## CrGeTe3 (space group #148)
LDA results
net moment: 3.00 μB/formula unit

## Fe3Co2 (space group Fmmm)
HSE06 results
remark: another spin order may be lower
magnetic moment: 12.63 μB per formula unit

## Gd2SiO5 (space group #14)
r²SCAN+rVV10 results
remark: the magnetic order is undecided
net moment: 0.00 μB/formula unit

## calcium manganese oxide CaMnO3 (space group #182)
r²SCAN+U results
total magnetic moment: 0.00 μB per formula unit